Calculated properties

monoclinic K₆SI₂Cl₂ [C2/m] by r²SCAN+rVV10 → E_hull 59 meV/atom, crystal binding energy relative to isolated atoms 3.02 eV per atom, crystallographic density Dx 2.24 g/cm3, formation energy E_f calculated with spin–orbit coupling (SOC) -1.729 eV per atom
LiPtI4 [P21/c] by r²SCAN+rVV10 → E_hull 53 meV/atom, crystal binding energy relative to isolated atoms 2.79 eV per atom, crystallographic density Dx 6.29 g/cm3, formation energy E_f calculated with spin–orbit coupling (SOC) -0.512 eV per atom